DFT results

SevenNet-0+D3(BJ) (machine-learned potential) run on Re2SeTe3 (space group P-1, No. 2) finished: volume of the conventional unit cell = 280.4 Å³, number of formula units Z = 2
r2SCAN meta-GGA run on ZnRhW2 (space group Cmme, No. 67) finished: volume of the conventional unit cell = 2125 Å³, number of formula units Z = 36
r2SCAN meta-GGA run on Ga16Co3Sm4 (space group P4/mmm, No. 123) finished: volume of the conventional unit cell (23 atoms) = 404.1 Å³
r2SCAN meta-GGA run on CuFeTi2 (space group Fm-3m, No. 225) finished: volume of the conventional unit cell = 222.1 Å³, number of formula units Z = 4, volume per atom = 13.88 Å³
DFT-LDA run on Ge2Sb2Se2TeS2 (space group Cm, No. 8) finished: volume of the conventional unit cell = 446.4 Å³, number of formula units Z = 2, volume per atom = 24.80 Å³
SevenNet-0 (machine-learned potential) run on AgV2O6 (space group P-1, No. 2) finished: volume of the conventional unit cell (9 atoms) = 132.4 Å³, volume per atom = 14.71 Å³
r2SCAN meta-GGA run on CsCl-type RhTi finished: volume of the conventional unit cell (2 atoms) = 29.63 Å³
r2SCAN meta-GGA run on Cr3Ir7 (space group Amm2) finished: volume of the conventional unit cell (Z = 2) = 274.4 Å³
r2SCAN meta-GGA run on AuLaCaSi3 (space group P6/mmm, No. 191) finished: volume of the conventional unit cell (24 atoms) = 524.9 Å³, volume per atom = 21.87 Å³
r2SCAN meta-GGA run on CaZnO2 (space group P-4m2) finished: volume of the conventional unit cell = 51.80 Å³, number of atoms in the cell = 4
r2SCAN meta-GGA run on PtCuO3 (space group Cmmm, No. 65) finished: volume of the conventional unit cell = 217.2 Å³, number of formula units Z = 4
DFT (PBEsol) run on strontium aluminate (space group Pnma, No. 62) finished: volume of the conventional unit cell (Z = 4) = 283.1 Å³